* tetragonal TlSe (I4/mcm, #140): r2SCAN+rVV10 E_f -0.37 eV per atom; vs measured: formation enthalpy -61 kJ/mol (α, 298.15 K, electrochemical cell)
* monoclinic YAlPAs (Cm, #8): SCAN+rVV10 E_f -0.94 eV per atom
* trigonal TaGeAs (P3212, #153): OFR2 E_f -0.15 eV per atom
* tetragonal rhodium nickel phosphide RhNiP (P4/nmm, #129): LDA E_f -0.76 eV per atom
* tetragonal barium bismuth selenide Ba6Bi3Se2 (I4/mmm, #139): r2SCAN+rVV10 E_f -1.39 eV per atom
* orthorhombic CsPbI2Br (Pnma, #62): vdW-DF2 E_f -1.22 eV per atom
* Au4InSnBi2 (Imma): r2SCAN E_f -0.06 eV per atom
* monoclinic Y6O5F8 (P21/c, #14): r2SCAN E_f -4.26 eV per atom
* AlB2-type TiB2 (P6/mmm): PBEsol E_f -1.13 eV per atom; vs measured: formation enthalpy -77.4 kcal/mol, or -1.12 eV/atom (298 K, oxygen bomb calorimetry)
* Li2Y2Ge3 (Cmcm): r2SCAN E_f -0.76 eV per atom
* rhombohedral strontium platinum germanide Sr2PtGe (R3m, #160): TM (remark: doubtful: the cell isn't fully relaxed) E_f -0.65 eV per atom
* orthorhombic lanthanum iron palladium germanide La3Fe2Pd2Ge4 (Immm, #71): r2SCAN E_f -0.76 eV per atom
* 1T-CrTe2: vdW-DF2 E_f -0.18 eV per atom
* LiRh4InGa4 (P4/m): r2SCAN+rVV10 E_f -0.64 eV per atom
* orthorhombic manganese hafnium molybdenum nitride Mn2Hf3MoN3 (Cmme, #67): PBEsol E_f -1.18 eV per atom
* rhombohedral As2Po2Te (R-3m, #166): r2SCAN+rVV10 E_f 0.05 eV per atom
* orthorhombic intermetallic MgNiIn2 (Cmcm, #63): r2SCAN E_f -0.18 eV per atom
* MgCr4S8 (F-43m): r2SCAN E_f -0.99 eV per atom
* hexagonal intermetallic Hf2Mn3Al (P63/mmc, #194): r2SCAN E_f -0.29 eV per atom
* Y3Sc2GaN6 (Pmm2): PBEsol E_f -1.57 eV per atom
* rhombohedral lanthanum iridium germanide La2Ir3Ge (R-3m, #166): rSCAN (remark: doubtful: it includes the strain energy of another functional's geometry) E_f -0.82 eV per atom
* alpha-GeSe: OFR2 E_f -0.19 eV per atom; vs measured: formation enthalpy -50.3 kJ/mol, or -0.261 eV/atom (298.15 K, fluorine combustion calorimetry)
* monoclinic yttrium niobium fluoride YNbF6 (Pm, #6): r2SCAN E_f -3.73 eV per atom
* tetragonal intermetallic TiCdMg2 (P4/mmm, #123): HSE06 E_f 0.09 eV per atom
* rhombohedral SnTeH2 (R-3m, #166): rVV10 E_f 0.40 eV per atom
* orthorhombic intermetallic CeY2Pb7 (Cmmm, #65): r2SCAN E_f -0.50 eV per atom
* SnGeP2 (Ima2): r2SCAN E_f 0.06 eV per atom
* Cs2Li2PuTe4 (C2/m): r2SCAN+rVV10 E_f -1.28 eV per atom
* trigonal Ga3AsSb2 (P3m1, #156): r2SCAN E_f -0.27 eV per atom
* monoclinic InGaSb2Se2Te4 (Pm, #6): SCAN (remark: doubtful: it includes the strain energy of another functional's geometry) E_f -0.22 eV per atom
* tetragonal lead mercury telluride Pb6HgTe7 (I4/mmm, #139): HSE06 E_f -0.39 eV per atom
* pyrochlore Bi2Sn2O7 (Fd-3m, #227): LDA (remark: doubtful: it includes the strain energy of another functional's geometry) E_f -1.80 eV per atom